Formula & Space group & System & Method & Remark & Result \\
\hline
FeScSb & P6$_{3}$mc, No. 186 & ferromagnetic (0001) planes stacked antiferromagnetically & DFT (PBEsol) & - & cell parameter a 4.338 Å; cell parameter along the c axis 6.330 Å; crystal density 7.165 g/cm3; average nearest-neighbor distance ⟨d$_{NN}$⟩ 2.624 Å \\
AgYS$_{2}$ & P3m1, No. 156 & - & r2SCAN meta-GGA & - & highest phonon frequency ω$_{max}$ 342 cm-1; highest zone-centre LO frequency 342 cm-1; mean phonon frequency 167 cm-1; Debye characteristic temperature from the first moment of the phonon spectrum 321 K; widest phononic band gap 11 cm-1; zero-point vibrational energy 31.1 meV atom⁻¹ \\
Sr3RuO6 & C2/m & - & WC & - & DOS near E$_{F}$ (about ±0.2 eV) 0.486 states/eV per atom; spin polarization near the Fermi level 93.90 %; highest spin magnetic moment among all atomic sites 1.220 μ_B \\
Ba$_{5}$Ge$_{2}$Si & I4/mcm, No. 140 & - & r2SCAN meta-GGA & - & bare conduction-electron plasma energy E$_{p}$ 1.36 eV; smallest eigenvalue of the unscreened plasma frequency tensor 0.85 eV; first (lowest) plasmon energy 9.42 eV; solar-weighted absorptance of an optically thick sample 58 %; light transmittance τ$_{v}$ of a 10 nm layer 32 %; spectral width of the hyperbolic regime 0.00 eV \\
zinc-blende SiC & - & Be incorporated on the Si sublattice & r2SCAN, against HSE06's band edges & - & defect emission peak energy 1.14 eV; classical energy barrier to non-radiative capture at the defect 1.10 eV \\
orthorhombic Bi$_{2}$Se$_{3}$ & - & - & HSE06 with spin–orbit coupling & - & intrinsic Seebeck coefficient at 600 K with DOS scattering -704 μV K⁻¹; intrinsic Seebeck coefficient at 900 K with DOS scattering -481 μV K⁻¹ \\
YPdZn & Pnma & - & r2SCAN meta-GGA & - & reflectivity for light of wavelength 450 nm 49 %; reflectivity for light of wavelength 550 nm 55 %; reflectivity for light of wavelength 633 nm 60 %; reflectivity for light of wavelength 650 nm 62 % \\
Hg$_{8}$Se$_{3}$STe$_{4}$ & C2, No. 5 & - & Stillinger-Weber (force field) & - & B$_{0}$ 48 GPa \\
PdNiY$_{2}$O$_{6}$ & P2$_{1}$/c, No. 14 & - & r2SCAN+U & - & u$_{rms}$(Pd) along a at 298 K 0.054 Å; root-mean-square displacement of palladium atoms along b at 298 K 0.051 Å; rms thermal displacement of Pd atoms parallel to c at 298 K 0.053 Å; u$_{rms}$(O) along a at 298 K 0.077 Å; root-mean-square displacement of oxygen atoms along b at 298 K 0.074 Å; rms thermal displacement of O atoms parallel to c at 298 K 0.079 Å \\
InFrO$_{2}$ & I-42d, No. 122 & [100] axis strained uniaxially by -2% & DFT (PBEsol) & - & cell volume per atom 21 Å³/atom \\
CV$_{2}$ & P-3m1, No. 164 & [11-20] axis strained uniaxially by +1.2% & DFT (PBEsol) & doubtful: the cells may differ in a second way, such as a distortion that only some of them made, so their differences needn't come from the stated change & frequency of the lowest Γ-point optical mode (negative values denote imaginary frequencies) 245.2 cm-1 \\
TiBa$_{2}$SeS$_{3}$ & Immm, No. 71 & - & r2SCAN+rVV10 & - & average atomic basin volume of barium from Bader analysis 27.0 Å^3; average atomic basin volume of titanium from Bader analysis 8.9 Å^3; average atomic basin volume of selenium from Bader analysis 27.0 Å^3; average atomic basin volume of sulfur from Bader analysis 31.3 Å^3 \\
ScMnZnS$_{4}$ & Imma, No. 74 & - & r2SCAN meta-GGA & - & Zn 3d partial density of states at the Fermi level per eV per Zn atom 0.007; Mn 3d partial density of states at the Fermi level per eV per Mn atom 0.38; Sc 3d partial density of states at the Fermi level per eV per Sc atom 0.048; S 3p partial density of states at the Fermi level per eV per S atom 0.19 \\
Mn$_{2}$YC$_{2}$ & Fddd, No. 70 & - & r2SCAN meta-GGA & - & Y 4d PDOS per atom integrated over occupied states 2.1; Mn 3d PDOS per atom integrated over occupied states 5.7; occupied Mn 3d band centre relative to E$_{F}$ -2.89 eV; C 2p PDOS per atom integrated over occupied states 3.4; occupied C 2p band centre relative to E$_{F}$ -4.36 eV \\
Zn$_{5}$Pt$_{2}$Y & Immm, No. 71 & - & r2SCAN meta-GGA & - & total DOS at the Fermi energy calculated with SOC 0.35 per eV per atom; E$_{coh}$ with spin-orbit coupling 3.28 eV/atom \\
CsAgN$_{2}$O$_{6}$ & C2/m, No. 12 & - & r2SCAN meta-GGA & - & cesium electric field gradient (V$_{zz}$) -5.06 ×10²¹ V/m²; cesium electric field gradient (EFG) asymmetry parameter 0.63; magnitude of the Cs quadrupole coupling constant 0.420 MHz; maximum cesium nuclear quadrupole resonance (NQR) frequency 0.086 MHz; silver electric field gradient (V$_{zz}$) -8.08 ×10²¹ V/m²; silver electric field gradient (EFG) asymmetry parameter 0.97 \\
Sn$_{2}$CaO$_{3}$ & Pnma, No. 62 & electrons as charge carriers & r2SCAN with spin–orbit coupling & - & S (300 K, doping 1e+18 cm⁻³) -433 μV K⁻¹; S (300 K, doping 1e+19 cm⁻³) -239 μV K⁻¹; S (300 K, doping 1e+20 cm⁻³) -80 μV K⁻¹ \\
NbTaO$_{4}$ & I4$_{1}$/a, No. 88 & - & HSE06 hybrid DFT & - & calculated E$_{g}$^dir 1.68 eV; calculated E$_{g}$ (with SOC) 1.49 eV \\
Zn$_{2}$TlCs$_{2}$F$_{7}$ & I4/mmm, No. 139 & - & r2SCAN shifted to the HSE06 gap & - & refractive index in the long-wavelength limit 1.66; high-frequency dielectric constant ε$_{∞}$ 2.76; real part of the complex refractive index at 589 nm 1.68; birefringence in the long-wavelength limit 0.001; Δn at 589 nm 0.001; Abbe number 49 \\
GaPd$_{2}$Mg & Fm-3m, No. 225 & - & LAK & - & DOS near E$_{F}$ (about ±0.2 eV) 0.386 states/eV per atom; ⟨v$_{F}$⟩ 9.018 10⁵ m/s \\
USrRb$_{2}$Se$_{4}$ & P2/m, No. 10 & - & r2SCAN+rVV10 shifted to the HSE06 gap & - & calculated energy difference ΔE (absorption onset minus band gap) 0.52 eV; absorption threshold for vertical transitions at α = 10 μm⁻¹ 3.36 eV; coefficient of direct absorption for 589 nm light 0.00 per μm; ideal PCE at 0.5 μm absorber thickness (direct transitions only) 5.4 % \\
BaSb$_{2}$F$_{12}$ & P-1, No. 2 & self-trapped hole polaron & r2SCAN+rVV10 & - & trapping energy 1.55 eV; E$_{t}$ − E$_{v}$ 4.25 eV; lattice distortion energy 2.70 eV \\
ZnSnAs$_{2}$(110) [I-42d] on top of AlAs(110) [F-43m] & - & - & r2SCAN+rVV10 & - & interfacial work of separation 1.75 J m⁻²; minimum distance across the interface 2.43 Å; interface dipole potential step 0.01 eV \\
TcCCl7 & C2/m & - & r2SCAN+rVV10 & - & crystal density 2.81 g/cm3; E$_{hull}$ (compound itself excluded from the hull) 6 meV atom⁻¹; atomization energy per atom 3.32 eV/atom \\
La$_{6}$CBi$_{2}$N & Fm-3m, No. 225 & - & r2SCAN+rVV10 & - & wavelength of the reflectance dip 530 nm; reflectivity at the bottom of the spectral dip 22 % \\
AgNCO & R-3, No. 148 & B incorporated on the N sublattice, 1/12 substitution & DFT (PBEsol) & doubtful: the cell isn't fully relaxed & ΔE$_{sub}$ 0.5 eV \\
IrNiF$_{6}$ & P-31c, No. 163 & at a temperature of 300 K & r2SCAN+U & - & C$_{V}$ per unit volume 2.88 MJ/(m³ K) \\
Ta$_{2}$Sb$_{5}$S$_{12}$ & C2/m, No. 12 & - & r2SCAN+rVV10 & - & Ta 5d partial density of states at the Fermi level per eV per Ta atom 0.49; Sb 5s partial density of states at the Fermi level per eV per Sb atom 0.010; Sb 5p partial density of states at the Fermi level per eV per Sb atom 0.25; S 3p partial density of states at the Fermi level per eV per S atom 0.068 \\
PuLiCsTe$_{3}$ & Cmcm, No. 63 & - & r2SCAN+rVV10 & - & highest spin moment in any atom-centred sphere 4.51 μ_B \\
YZnGa2Al4 & P4/mmm & - & MACE-MPA-0 (machine-learned potential) & - & B$_{0}$ 72 GPa \\
KRbLi2ZrTe4 & P2 & - & HSE06 hybrid DFT & - & cell volume per atom 36 Å³/atom \\
ReB2-type OsB$_{2}$ & - & - & r2SCAN meta-GGA & - & L* value 74; redness (a*) -2; b* coordinate in CIELAB colour space -3; chroma C* 4 \\